Simulation summary

[r2SCAN+U] Zn2FeAl3O8 in No. 166, T/K = 300: lattice thermal conductivity within one 100 nm grain (a) = 12 W/(m K), lattice thermal conductivity within one 100 nm grain (b) = 12 W/(m K), lattice thermal conductivity within one 100 nm grain (c) = 12 W/(m K)
[r2SCAN+rVV10] orthorhombic Ag3PS4 (010) deposited on scheelite CaWO4 (112): work of separation = 0.51 J/m², shortest distance across = 2.57 Å, interface dipole = 0.20 eV
[r2SCAN with HSE06 band edges] KSi2P3 in No. 15, point defect Ge(P), crystallographic site 8f, atomic coordinates (0.13, 0.19, 0.32): emission width at 300 K (hole capture at charge -1) = 0.32 eV
[r2SCAN] LiScS2 in No. 166: isochoric specific heat at 298 K = 0.774 J/(g K)
[r2SCAN+rVV10] Ta2CTe2 in R-3m: absorption of a small sphere in water (400 to 700 nm) = 12 μm²/μm³, absorption of a small sphere in water (700 to 1350 nm) = 4.3 μm²/μm³
[r2SCAN] Li3NpTi2Se6 in No. 12: electrons per atom (filled shells, Np 6d) = 2.2, electrons per atom (filled shells, Np 5f) = 4.2, band centre from the Fermi level (filled shells, Np 5f) = -0.77 eV, electrons per atom (filled shells, Ti 3d) = 2.6, band centre from the Fermi level (filled shells, Ti 3d) = -2.24 eV, electrons per atom (filled shells, Se 4p) = 4.8
[HSE06 + spin-orbit coupling] Ag2MgSnSe4 in No. 82: undoped conductivity over relaxation time (900 K) = 0.0019 ×10¹⁸ per Ω m s
[r2SCAN] HgGa2Se3 in No. 51: bulk modulus = 46 GPa